Computed values

1. tantalum nickel silicide TaNi6Si (space group P4/mmm, #123): r2SCAN volume of the conventional unit cell (8 atoms) 89.97 Å³, volume per atom 11.25 Å³